Fe2B(001)/ZrGeO4(001)
functional: r2SCAN+rVV10
remark: this method failed a lab check: work of separation
work per unit area to separate the interface into two free surfaces: 2.03 J/m²

MnRuCoSi(110) (F-43m), 8.1 Å thin film
functional: TM
magnetic moment per atom: 0.99 Bohr magnetons per atom

SrIn4Se7 (Pmn2_1)
functional: r2SCAN+rVV10 shifted to the HSE06 gap
computed excess of the optical onset over the energy gap: 0.16 eV
direct absorption onset at α = 10 μm⁻¹: 2.92 eV
α_dir(589 nm): 0.00 per μm
ideal solar cell efficiency η (thickness L = 0.5 μm, direct absorption): 16.5 %

V2CoPt (P4/mmm)
functional: DFT-r2SCAN
width of the hyperbolic region: 0.00 eV
mean ε2 over 800–2500 nm (interband only, no Drude term): 41

BaLaNaS3 (Cmcm)
functional: DFT-PBEsol
formation enthalpy: -1.84 eV per atom

BeGaSiP3 (R3m)
functional: r2SCAN+rVV10
magnetic moment per atom: 0.00 Bohr magnetons per atom

VAs (Cmcm)
functional: DFT-r2SCAN
remark: The state that began with all its spins parallel has lost its moments, and lies 173 meV per spin above this order in r2SCAN, which is far more than parallel spins do in the model. So its spins don't follow the model, and none of these values can be relied on
Néel temperature: 510 K
mean-field critical temperature: 684 K
magnon bandwidth W: 361 meV

In7GaP8 (F-43m), electron transport
functional: HSE06 + spin-orbit coupling
Seebeck coefficient (1e+18 cm⁻³ doping, 900 K): -356 uV/K
Seebeck coefficient (1e+19 cm⁻³ doping, 900 K): -176 uV/K
Seebeck coefficient (1e+20 cm⁻³ doping, 900 K): -75 uV/K

K3BAs2 (C2/c), arsenic-site vacancy (V_As), under the most favorable growth conditions for the defect
functional: r2SCAN+rVV10 with HSE06 band edges
remark: further charges may be stable
energy of defect formation with the Fermi level at the gap centre: 2.10 eV

BeGeN2 (I-42d), nitrogen-site vacancy (V_N), chemical potentials set by the host's decomposition products
functional: r2SCAN with HSE06 band edges
energy of defect formation with the Fermi level at the gap centre: 1.93 eV

L12 Hf3Al
functional: DFT-r2SCAN
bare plasma frequency ωpl: 3.72 eV
Fermi-surface rms average of vF: 3.68 ×10⁵ m/s
ρ0λ product: 13.8 ×10⁻¹⁶ Ω m²

CuTaS3 (Pnma), electron transport
functional: r2SCAN + spin-orbit coupling
remark: The undoped crystal's own electrons and holes change the coefficient by 10 μV/K or more up to 10¹⁹ per cm³ at 600 K and up to 10²⁰ at 900 K, and the second set's often at heavier doping and lower temperature too. Those values hang on the gap, and on giving electrons and holes the same relaxation time. r2SCAN usually makes a gap too narrow
Seebeck coefficient (1e+18 cm⁻³ doping, 900 K): -47 uV/K
Seebeck coefficient (1e+19 cm⁻³ doping, 900 K): -182 uV/K
Seebeck coefficient (1e+20 cm⁻³ doping, 900 K): -324 uV/K
Seebeck coefficient (1e+21 cm⁻³ doping, 900 K): -148 uV/K